First-principles data

compound; space group; case; theory; remark; result
monoclinic ZrO2; P21/c; vacancy of O next to a vacancy of Zr; DFT (r2SCAN); the host may rearrange around v_O–v_Zr(0); metastable (0/-1) defect level above the top of the valence band 1.12 eV
ZrHfO4; Pc, No. 7; nearest-neighbor Al_Hf–Al_Zr pair, ordered alloy; DFT (r2SCAN); -; metastable (-1/-2) defect level above the top of the valence band 0.43 eV
hexagonal La2O3; P-3m1, No. 164; nearest-neighbor F_O–Ge_La pair; hybrid DFT (HSE06); -; "metastable (+2/+1) defect level above the top of the valence band 3.95 eV; metastable (+2/+1) defect level below the bottom of the conduction band 1.36 eV; metastable (+1/0) defect level above the top of the valence band 2.70 eV; metastable (+1/0) defect level below the bottom of the conduction band 2.60 eV; metastable (0/-1) defect level above the top of the valence band 4.74 eV; metastable (0/-1) defect level below the bottom of the conduction band 0.57 eV"